First-principles data

Compound; Space group; Method; Result
Y2Pt4SnGe3; P-4m2, tetragonal; r2SCAN; "energy above the convex hull 64 meV atom⁻¹; cohesion energy 5.49 eV atom⁻¹; DOS at the Fermi level 0.63 per eV per atom; bare linear specific-heat coefficient γb 14.9 mJ/(mol K²); mass density 11.27 g/cm³; SOC-corrected formation energy -0.885 eV atom⁻¹"
BaNi3Ag2; P6/mmm; r2SCAN; "energy above the convex hull 302 meV atom⁻¹; cohesion energy 3.47 eV atom⁻¹; DOS at the Fermi level 0.86 per eV per atom; bare linear specific-heat coefficient γb 12.12 mJ/(mol K²); mass density 8.22 g/cm³"
WMn3Ni12; P4/mmm, tetragonal; r2SCAN; "energy above the convex hull 14 meV atom⁻¹; cohesion energy 4.75 eV atom⁻¹; DOS at the Fermi level 0.56 per eV per atom; bare linear specific-heat coefficient γb 21.0 mJ/(mol K²); mass density 9.65 g/cm³; SOC-corrected formation energy -0.153 eV atom⁻¹"
Ca5Zn4Sn; P4/mmm, tetragonal; r2SCAN; "energy above the convex hull 100 meV atom⁻¹; cohesion energy 2.28 eV atom⁻¹; DOS at the Fermi level 0.58 per eV per atom; bare linear specific-heat coefficient γb 13.6 mJ/(mol K²); mass density 3.84 g/cm³; SOC-corrected formation energy -0.326 eV atom⁻¹"